Crystal; Space group; Case; Theory; Remark; Result
TmHg5; #65; -; r²SCAN; 4f moments left out; magnetization M 0.00 Bohr magnetons per atom
K2TbCl5; #62; -; r²SCAN; -; V/N 26.9 Å³ per atom
BaCa2V2O8; R-3; -; r2SCAN+SOC; -; band gap Eg including spin-orbit coupling (r2SCAN) 4.15 eV
Ti3GaB; Pm-3m; -; HSE; -; "arithmetic mean of the Voigt and Reuss shear moduli 114.0 GPa; VRH Young's modulus 271.1 GPa; stiffness matrix element C11 355.3 GPa; stiffness matrix element C12 40.13 GPa; stiffness matrix element C44 91.60 GPa; Poisson's ratio (Voigt–Reuss–Hill average) 0.189"
BaRh2BiSb; P21/m; -; r²SCAN; -; "ωp 3.43 eV; root mean square (RMS) electron velocity on the Fermi surface 4.22 ×10⁵ m/s; product of resistivity and mean free path 18.9 ×10⁻¹⁶ Ω m²; plasma frequency along the direction where it is lowest 1.93 eV; largest principal value of ωp 4.20 eV; product of resistivity and electron mean free path along the most favourable axis 12.8 ×10⁻¹⁶ Ω m²"
EuZn2Sn2; #11; -; r²SCAN; -; D(EF) with spin-orbit interaction 0.21 per eV per atom
NdMnSi; #129; -; r²SCAN; -; "energy above the convex hull 0.0 meV/atom; ρ_calc 6.00 g/cm^3"
C11H16N2O6Zn; #1; free holes; HSE06+SOC; -; "Seebeck coefficient S at T = 900 K and doping concentration 1e+18 cm⁻³ 789 uV/K; Seebeck coefficient S at T = 900 K and doping concentration 1e+19 cm⁻³ 590 uV/K; Seebeck coefficient S at T = 900 K and doping concentration 1e+20 cm⁻³ 392 uV/K; Seebeck coefficient S at T = 900 K and doping concentration 1e+21 cm⁻³ 195 uV/K"
C32H28Ag2F2N2O4; #2; -; r2SCAN+rVV10; -; "nitrogen 2p occupation number per atom 3.5; N 2p-band center vs. VBM (occupied states) -4.25 eV; hydrogen 1s occupation number per atom 0.7; H 1s-band center vs. VBM (occupied states) -6.07 eV; fluorine 2p occupation number per atom 5.2; F 2p-band center vs. VBM (occupied states) -6.73 eV"
CsTlGeBr4; #107; -; r2SCAN+rVV10; -; "mean Bader atomic volume of cesium 39.1 Å3; mean Bader atomic volume of thallium 35.3 Å3; mean Bader atomic volume of germanium 16.8 Å3; mean Bader atomic volume of bromine 38.6 Å3"
MgAu2F8; #14; temperature: 300 K; r²SCAN; -; "phononic part of the thermal conductivity 1.7 W m⁻¹ K⁻¹; isotopically pure lattice thermal conductivity 1.7 W m⁻¹ K⁻¹; lattice thermal conductivity at a crystallite size of 100 nm 1.4 W m⁻¹ K⁻¹; lattice thermal diffusivity 0.71 mm²/s; CV per unit volume 2.45 MJ/(m³ K); heat-capacity-weighted anharmonic phonon linewidth as a percentage of frequency 3.4"
Sn2WO5; P21/c; -; r2SCAN+rVV10; -; "G 17.8 GPa; elastic modulus 45.4 GPa; ν 0.27; ρ_calc 6.36 g/cm^3; bulk modulus 29.6 GPa; Ranganathan–Ostoja-Starzewski anisotropy index 3.5"